r²SCAN predicts that ordered Ge₀.₂₅Si₀.₇₅C (space group P4̄m2, No. 115) (+3% strain along the [001] axis, no transverse cell relaxation) has a lowest optical phonon at the zone centre (negative if imaginary) of 209.3 cm⁻¹, a mean electronic relative permittivity of 6.885 and a long-wavelength refractive index (mean over directions) of 2.624.

HSE predicts that Cs3WCl7 (space group P4/mbm) has a calculated band gap of 1.40 eV.

r²SCAN+rVV10 gives Tl3UPu3Se8 (space group R-3m) an energy above hull of 21 meV/atom, a cohesive energy of 4.46 eV/atom and a density of 7.76 g/cm³.

r²SCAN+rVV10 with HSE06 band edges gives a gallium-for-beryllium substitution (Ga_Be) in K₄BeP₂ (space group R3̄m, No. 166) (remark: further charges may be stable) a unpaired electrons (charge +1) of 0.00 and a unpaired electrons (charge 0) of 1.